First-principles data

With PBEsol, we obtain for Pd a unit-cell volume of 58.10 Å³ and a number of atoms in the cell of 4. Calculations on AsGa₂N₄Sb₃ in R3m, no. 160 with PBEsol yield a unit-cell volume (hexagonal axes, 30 atoms) of 548.8 Å³. Calculations on HfS₈VZr₂ in P3m1, no. 156 with LDA yield a unit-cell volume (12 atoms) of 234.9 Å³ and a volume per atom of 19.57 Å³. With PBEsol, we obtain for AsGaInN in Pm, no. 6 a unit-cell volume of 224.4 Å³ and a number of formula units Z of 3. Calculations on AuBr₂ClCs₄ in P2/m, no. 10 with r2SCAN yield a unit-cell volume (8 atoms) of 377.6 Å³ and a volume per atom of 47.20 Å³. Calculations on Ag₃Cu₂F₉ in R3̄c, no. 167 with r2SCAN yield a unit-cell volume (hexagonal axes, Z = 6) of 1010 Å³. With r2SCAN+D4, we obtain for BrCl₂Sb in Pnma, no. 62 a unit-cell volume (16 atoms) of 495.0 Å³. With SCAN+rVV10, we obtain for Hf₂O in Pnnm, no. 58 a unit-cell volume of 88.68 Å³ and a number of formula units Z of 2. Calculations on C₁₃H₁₀N₄O₅ in C2, no. 5 with r2SCAN+D3(BJ)-ATM yield a unit-cell volume (Z = 2) of 615.3 Å³. With r2SCAN+rVV10, we obtain for Be₂S₄Si in P2₁, no. 4 a unit-cell volume of 714.4 Å³, a number of formula units Z of 6 and a volume per atom of 17.01 Å³. With PET-OMat-S+D3(BJ) (machine-learned potential), we obtain for CuKTe in P6₃/mmc, no. 194 a unit-cell volume (6 atoms) of 164.8 Å³. Calculations on LaRu2As2 in I4/mmm with PBE yield a unit-cell volume of 192.0 Å³ and a number of formula units Z of 2. With LDA, we obtain for In₄NP₃ in P3m1, no. 156 a unit-cell volume (8 atoms) of 177.7 Å³. With r2SCAN+rVV10, we obtain for RaS·8H₂O in P2, no. 3 a unit-cell volume (26 atoms) of 239.7 Å³. With r2SCAN+SOC, we obtain for Ga₃In₃Sr₂Zn₂ in C2, no. 5 a unit-cell volume of 467.4 Å³ and a number of formula units Z of 2. With PET-OMAD-S (machine-learned potential), we obtain for N₄PbSi₂ in Cc, no. 9 a unit-cell volume (Z = 4) of 332.0 Å³ and a volume per atom of 11.86 Å³. Calculations on O₆Pd₂Ru in P4₂/mnm, no. 136 with r2SCAN yield a unit-cell volume of 192.2 Å³ and a number of atoms in the cell of 18. With r2SCAN, we obtain for Mg2Ni2Sn in Immm a unit-cell volume (Z = 2) of 165.4 Å³ and a volume per atom of 16.54 Å³. Calculations on B1 FRb with PBEsol yield a unit-cell volume of 176.5 Å³ and a number of formula units Z of 4. With HSE06, we obtain for GeSSe in I2₁2₁2₁, no. 24 a unit-cell volume of 320.5 Å³ and a number of formula units Z of 4. With r2SCAN+U, we obtain for Fe4O5F in P1 a unit-cell volume (10 atoms) of 105.4 Å³. With r2SCAN, we obtain for La₂LiMgRh₂Si₄ in C222, no. 21 a unit-cell volume (Z = 2) of 368.1 Å³. With r2SCAN, we obtain for CoY₂ in C2/m, no. 12 a unit-cell volume (12 atoms) of 300.0 Å³. Calculations on chalcopyrite As₂GeMg with PET-OMAD-S (machine-learned potential) yield a unit-cell volume (16 atoms) of 394.2 Å³. With MACE-MPA-0 (machine-learned potential), we obtain for Cd₂GeS₄ in I4̄2m, no. 121 a unit-cell volume (14 atoms) of 365.4 Å³ and a volume per atom of 26.10 Å³. Calculations on In4AlAs5 in Cm with PBEsol yield a unit-cell volume of 540.8 Å³, a number of formula units Z of 2 and a volume per atom of 27.04 Å³. Calculations on Sc6Bi2PS3 in C2/m with PBEsol yield a unit-cell volume (24 atoms) of 482.3 Å³ and a volume per atom of 20.10 Å³. With EAM (force field), we obtain for α-Ti a unit-cell volume of 35.74 Å³ and a number of atoms in the cell of 2. With PBEsol, we obtain for ordered Zr₀.₂₅Ti₀.₇₅Si in P2₁/m, no. 11 a unit-cell volume of 243.9 Å³ and a number of atoms in the cell of 16. With r2SCAN, we obtain for CdGaInSe₂Te₂ in C2, no. 5 a unit-cell volume of 440.6 Å³ and a number of formula units Z of 2. With r2SCAN, we obtain for Ge₂Pt₂Rb in Fmmm, no. 69 a unit-cell volume (20 atoms) of 495.4 Å³. Calculations on Ga₃Rh in P4₂/mnm, no. 136 with MACE-MPA-0 (a learned potential that was trained on PBE), at its own relaxed structure and not DFT's yield a unit-cell volume (Z = 4) of 286.2 Å³.